First-principles data

compound	symmetry	case	method	result
Hf3Zr3IrBi2	P-62m	-	r2SCAN	unsigned quadrupole coupling constant (QCC) of Zr 28.5 MHz; highest-frequency Zr NQR line 7.83 MHz; electric field gradient asymmetry η at the bismuth nucleus 0.00
Ag2HgSiS4	I-42m	vacancy on the silicon sublattice	r²SCAN with HSE06 band edges	number of unpaired electrons (q = +2) 0.00; number of unpaired electrons (q = 0) 0.00; number of unpaired electrons (q = -1) 1; number of unpaired electrons (q = -2) 0.00
AlTi2V2N3	P63/mmc	-	r2SCAN	unsigned quadrupole coupling constant (QCC) of Ti 2.44 MHz; highest-frequency Ti NQR line 0.496 MHz; V-site V_zz -0.95 ×10²¹ V/m²; electric field gradient asymmetry η at the vanadium nucleus 0.22; unsigned quadrupole coupling constant (QCC) of V 1.20 MHz; highest-frequency V NQR line 0.255 MHz
Na6MgS4	P63mc	sodium interstitial	r²SCAN with HSE06 band edges	(0/+1) charge transition level above the VBM 3.49 eV; (0/+1) charge transition level below the CBM 0.07 eV
AsOF	Pna21	-	r²SCAN+rVV10 shifted to the HSE06 gap	refractive index extrapolated to infinite wavelength 1.72; electronic part of the relative permittivity (ε_el) 2.95; 589 nm refractive index 1.75; birefringence in the long-wavelength limit 0.069; birefringence value (Δn) at λ = 589 nm 0.077; reciprocal dispersive power 37
Ho2S3	Pnma	at 600 K	r2SCAN	intragrain lattice thermal conductivity along a for a grain size of 100 nm 1.3 W m⁻¹ K⁻¹; lattice thermal conductivity along the b axis within a single 100 nm grain 1.8 W m⁻¹ K⁻¹; intragranular κ_lat along the c axis (grain size 100 nm) 1.2 W m⁻¹ K⁻¹
chalcopyrite AgInS2	-	nitrogen-on-sulfur substitution	r²SCAN with HSE06 band edges	zero-phonon energy for hole capture at a centre of charge -1 0.75 eV; reorganisation energy λ for hole capture by a centre of charge -1 0.16 eV; PL band maximum ħω_max for radiative capture of a VBM hole in charge state -1 0.59 eV; full width at half maximum of the emission band at 300 K for hole capture at charge -1 0.21 eV
MgLaPd2Al	I-4m2	-	LDA	formation enthalpy -0.72 eV/atom